Computed values

TaFe6Ga (space group P4/mmm), +3% uniaxial strain along [001]
functional: DFT-PBEsol
V/N: 12.1 Å³/atom